- L12 VCo3: vdW-DF3-opt2 volume of the conventional unit cell 42.05 Å³, number of atoms in the cell 4